Crystal  Symmetry  System  Functional  Remark  Result
Ag2As3  C2/m  electrons  r2SCAN with spin–orbit coupling  The undoped crystal's own electrons and holes change the coefficient by 10 μV/K or more up to 10¹⁹ per cm³ at 600 K and up to 10¹⁹ at 900 K, and the second set's often at heavier doping and lower temperature too. Those values hang on the gap, and on giving electrons and holes the same relaxation time. r2SCAN usually makes a gap too narrow. HSE06 gives these bands a gap of 0.75 eV  absolute Seebeck coefficient S(T = 300 K) at doping level N = 1e+18 cm⁻³ -459 uV/K; absolute Seebeck coefficient S(T = 300 K) at doping level N = 1e+19 cm⁻³ -264 uV/K; absolute Seebeck coefficient S(T = 300 K) at doping level N = 1e+20 cm⁻³ -95 uV/K; absolute Seebeck coefficient S(T = 300 K) at doping level N = 1e+21 cm⁻³ -24 uV/K
Zn4P6ON12  I-43m  holes  HSE06 with spin–orbit coupling  -  absolute Seebeck coefficient S(T = 300 K) at doping level N = 1e+18 cm⁻³ 737 uV/K; absolute Seebeck coefficient S(T = 300 K) at doping level N = 1e+19 cm⁻³ 538 uV/K; absolute Seebeck coefficient S(T = 300 K) at doping level N = 1e+20 cm⁻³ 341 uV/K; absolute Seebeck coefficient S(T = 300 K) at doping level N = 1e+21 cm⁻³ 147 uV/K
Y₂ZrO₅  Pnma  conduction-band electrons  HSE06 with spin–orbit coupling  -  absolute Seebeck coefficient S(T = 300 K) at doping level N = 1e+18 cm⁻³ -455 uV/K; absolute Seebeck coefficient S(T = 300 K) at doping level N = 1e+19 cm⁻³ -261 uV/K; absolute Seebeck coefficient S(T = 300 K) at doping level N = 1e+20 cm⁻³ -97 uV/K
Sr(BrO₃)₂·H₂O  C2/c  p-type carriers  r2SCAN with spin–orbit coupling  The holes are so heavy that they may hop rather than move in bands, which the calculation assumes  absolute Seebeck coefficient S(T = 300 K) at doping level N = 1e+18 cm⁻³ 775 uV/K; absolute Seebeck coefficient S(T = 300 K) at doping level N = 1e+19 cm⁻³ 576 uV/K; absolute Seebeck coefficient S(T = 300 K) at doping level N = 1e+20 cm⁻³ 378 uV/K; absolute Seebeck coefficient S(T = 300 K) at doping level N = 1e+21 cm⁻³ 182 uV/K
Zr₄O₅N₂  I4cm  conduction-band electrons  HSE06 with spin–orbit coupling  -  absolute Seebeck coefficient S(T = 300 K) at doping level N = 1e+18 cm⁻³ -465 uV/K; absolute Seebeck coefficient S(T = 300 K) at doping level N = 1e+19 cm⁻³ -270 uV/K; absolute Seebeck coefficient S(T = 300 K) at doping level N = 1e+20 cm⁻³ -104 uV/K; absolute Seebeck coefficient S(T = 300 K) at doping level N = 1e+21 cm⁻³ -22 uV/K
As₂SeS₂  P2₁/c  p-type carriers  r2SCAN with spin–orbit coupling  The undoped crystal's own electrons and holes change the coefficient by 10 μV/K or more up to 10¹⁸ per cm³ at 900 K, and the second set's often at heavier doping and lower temperature too. Those values hang on the gap, and on giving electrons and holes the same relaxation time. r2SCAN usually makes a gap too narrow. HSE06 gives these bands a gap of 1.80 eV  absolute Seebeck coefficient S(T = 300 K) at doping level N = 1e+18 cm⁻³ 541 uV/K; absolute Seebeck coefficient S(T = 300 K) at doping level N = 1e+19 cm⁻³ 348 uV/K; absolute Seebeck coefficient S(T = 300 K) at doping level N = 1e+20 cm⁻³ 178 uV/K; absolute Seebeck coefficient S(T = 300 K) at doping level N = 1e+21 cm⁻³ 54 uV/K
Mo₂SeS₃  P-6m2  p-type carriers  r2SCAN with spin–orbit coupling  The undoped crystal's own electrons and holes change the coefficient by 10 μV/K or more up to 10¹⁹ per cm³ at 900 K, and the second set's often at heavier doping and lower temperature too. Those values hang on the gap, and on giving electrons and holes the same relaxation time. r2SCAN usually makes a gap too narrow  absolute Seebeck coefficient S(T = 300 K) at doping level N = 1e+18 cm⁻³ 519 uV/K; absolute Seebeck coefficient S(T = 300 K) at doping level N = 1e+19 cm⁻³ 321 uV/K; absolute Seebeck coefficient S(T = 300 K) at doping level N = 1e+20 cm⁻³ 136 uV/K; absolute Seebeck coefficient S(T = 300 K) at doping level N = 1e+21 cm⁻³ 37 uV/K
erlichmanite (OsS₂)  -  conduction-band electrons  HSE06 with spin–orbit coupling  -  absolute Seebeck coefficient S(T = 300 K) at doping level N = 1e+18 cm⁻³ -322 uV/K; absolute Seebeck coefficient S(T = 300 K) at doping level N = 1e+19 cm⁻³ -142 uV/K; absolute Seebeck coefficient S(T = 300 K) at doping level N = 1e+20 cm⁻³ -39 uV/K
orthorhombic Ca₂Si  Pnma  p-type carriers  HSE06 with spin–orbit coupling  -  absolute Seebeck coefficient S(T = 300 K) at doping level N = 1e+18 cm⁻³ 446 uV/K; absolute Seebeck coefficient S(T = 300 K) at doping level N = 1e+19 cm⁻³ 253 uV/K; absolute Seebeck coefficient S(T = 300 K) at doping level N = 1e+20 cm⁻³ 92 uV/K
GeTeSe  Immm  holes  r2SCAN with spin–orbit coupling  The undoped crystal's own electrons and holes change the coefficient by 10 μV/K or more up to 10²¹ per cm³ at 300 K, up to 10²¹ at 600 K and up to 10²¹ at 900 K, and the second set's often at heavier doping and lower temperature too. Those values hang on the overlap, and on giving electrons and holes the same relaxation time. r2SCAN can close a real gap  absolute Seebeck coefficient S(T = 300 K) at doping level N = 1e+18 cm⁻³ 6 uV/K; absolute Seebeck coefficient S(T = 300 K) at doping level N = 1e+19 cm⁻³ 6 uV/K; absolute Seebeck coefficient S(T = 300 K) at doping level N = 1e+20 cm⁻³ 8 uV/K; absolute Seebeck coefficient S(T = 300 K) at doping level N = 1e+21 cm⁻³ 10 uV/K
BaZn₂Sb₂  Pnma  p-type carriers  r2SCAN with spin–orbit coupling  The undoped crystal's own electrons and holes change the coefficient by 10 μV/K or more up to 10¹⁹ per cm³ at 300 K, up to 10²⁰ at 600 K and up to 10²⁰ at 900 K, and the second set's often at heavier doping and lower temperature too. Those values, of which some even have their sign reversed, hang on the overlap, and on giving electrons and holes the same relaxation time. r2SCAN can close a real gap. HSE06 gives these bands a gap of 0.05 eV  absolute Seebeck coefficient S(T = 300 K) at doping level N = 1e+18 cm⁻³ -42 uV/K; absolute Seebeck coefficient S(T = 300 K) at doping level N = 1e+19 cm⁻³ -5 uV/K; absolute Seebeck coefficient S(T = 300 K) at doping level N = 1e+20 cm⁻³ 71 uV/K; absolute Seebeck coefficient S(T = 300 K) at doping level N = 1e+21 cm⁻³ 22 uV/K
WSeS  P-6m2  conduction-band electrons  r2SCAN with spin–orbit coupling  The undoped crystal's own electrons and holes change the coefficient by 10 μV/K or more up to 10¹⁹ per cm³ at 900 K, and the second set's often at heavier doping and lower temperature too. Those values hang on the gap, and on giving electrons and holes the same relaxation time. r2SCAN usually makes a gap too narrow. HSE06 gives these bands a gap of 0.98 eV  absolute Seebeck coefficient S(T = 300 K) at doping level N = 1e+18 cm⁻³ -503 uV/K; absolute Seebeck coefficient S(T = 300 K) at doping level N = 1e+19 cm⁻³ -305 uV/K; absolute Seebeck coefficient S(T = 300 K) at doping level N = 1e+20 cm⁻³ -115 uV/K; absolute Seebeck coefficient S(T = 300 K) at doping level N = 1e+21 cm⁻³ -40 uV/K